- La₄ZnSe₃ (No. 139): r2SCAN+rVV10 field gradient Vzz (Zn) 1.62 ×10²¹ V/m², field gradient's asymmetry (Zn) 0.00, quadrupole coupling size (Zn) 4.78 MHz, highest NQR line (Zn) 1.43 MHz
- cubic Laves phase ZrCo₂, (1 1 1) slab: DFT (r2SCAN) surface energy 2.50 J/m²
- Ti₁₀NiSb₅ (No. 97): DFT (r2SCAN) mean Bader basin volume (Ti) 12.6 Å³, mean Bader basin volume (Ni) 18.7 Å³, mean Bader basin volume (Sb) 27.8 Å³
- amorphous Si58La16Ti15B11 oxide: r2SCAN+rVV10 (remark: a learned potential made the glass) density 3.19 g/cm³
- V₆Mn₅Si (No. 71): DFT (r2SCAN) net magnetic moment 0.06 μB per atom
- hexagonal Y₂O₂S: DFT (r2SCAN) volume 16.4 Å³ per atom
- Cd2Hg2ZnSe5 (I-4m2): DFT (r2SCAN) formation energy -0.55 eV per atom
- a-La₁₈.₁₈Si₁₈.₁₈O₆₃.₆₄, oxygen vacancy, avg. over sites, EF = 0 at the VBM, O₂ molecule reference: hybrid DFT (HSE06) (remark: this method failed its lab check; a learned potential made the glass) formation energy (charge +2) -2.27 eV, formation energy (charge +1) 2.39 eV, formation energy (charge 0) 5.21 eV, formation energy (charge -1) 10.48 eV, formation energy (charge -2) 16.05 eV
- Pd₂InTe₃ (No. 164): r2SCAN+rVV10 colour CIELAB (L*) 85, colour CIELAB (a*) -2, colour CIELAB (b*) 5, colour CIELAB (C*) 5
- K₂SmP₂S₇ (No. 5): r2SCAN+rVV10 elastic constant (C46) 0.7 GPa
- LaAl₃ (No. 59): DFT (r2SCAN) resistivity at 300 K 30.6 μΩ cm
- FeCoGa₂ (No. 123): DFT (r2SCAN) reflectance (450 nm) 47 %, reflectance (550 nm) 51 %, reflectance (633 nm) 54 %, reflectance (650 nm) 55 %
- YPSe₃S (No. 2): r2SCAN+rVV10 energy above hull 15 meV/atom, cohesive energy 4.22 eV/atom, density 4.04 g/cm³
- Rb₂Ce₂PaSe₆ (No. 12): hybrid DFT (HSE06) computed least direct gap 2.28 eV
- Te₂O₅ (No. 4), conduction-band electrons: r2SCAN+SOC highest power factor over relaxation time (300 K) 6.7 ×10¹⁰ W/(m K² s), highest power factor over relaxation time (600 K) 16 ×10¹⁰ W/(m K² s), highest power factor over relaxation time (900 K) 24 ×10¹⁰ W/(m K² s)
- GaAs/Zn₀.₂₅Mg₀.₇₅S grown on GaAs(110): HSE06+SOC (remark: this method failed a lab check: barrier for electrons) electron barrier from the first layer into the second 0.299 eV